DFT results

Cs5Cl4I [P4/mmm] by PET-OMAD-S (machine-learned potential) → cell volume V 417.7 Å³, number of formula units Z 1